SrAu2Ga2 (P4/nmm) by HISS+SOC → calculated Eg 0.00 eV
GeTe3 (P4/mmm) by DFT (LDA) → calculated Eg 0.00 eV
CoTe (P63/mmc) by DFT-r2SCAN → calculated Eg 0.00 eV
SnSiTe3 (P-31m) by r2SCAN+rVV10 → calculated Eg 0.00 eV
CuFe3(PO4)4 (Pm) by DFT-HSE06 → calculated Eg 1.43 eV
LaCu0.625Ga0.375O3 (R-3c), random solid solution by DFT-HSE06 → calculated Eg 1.82 eV
Fe4NiRh5 (P4/mmm) by DFT-r2SCAN → calculated Eg 0.00 eV
RaPtCl6 (R-3m) by DD-r2SCANH → calculated Eg 3.86 eV
La2MnAgAs2O2 (P-4m2) by DFT-r2SCAN → calculated Eg 0.00 eV
AlInB4 (Pmma), 2 + 2 superlattice by DFT-r2SCAN → calculated Eg 0.00 eV
TiRu3C (Pm-3m) by LAK → calculated Eg 0.00 eV
PuPt3 (P4/mmm) by DFT-HSE06 (remark: not the ground state) → calculated Eg 0.00 eV [experiment: PuPt3 (AuCu3 type, Pm-3m): band gap = 0 eV (metallic, no gap)]
Mn2ZnC (R3m), (11-20)-oriented surface, d_slab = 7.0 Å by DFT-r2SCAN → calculated Eg 0.00 eV
RuRh2Pt6 (C2/m) by DFT-HSE06 → calculated Eg 0.00 eV
SrCaSi2F12 (R-3m) by DFT-HSE06 → calculated Eg 10.05 eV
Mo3S2Se4 (Cm), 2D form, layer number N = 1 by DFT-r2SCAN → calculated Eg 1.64 eV